With DFT-PBE, we obtain for Ti$_{2}$MoN$_{3}$ in Immm, no. 71 a unit-cell volume of 117.2 Å³ and a number of atoms in the cell of 12.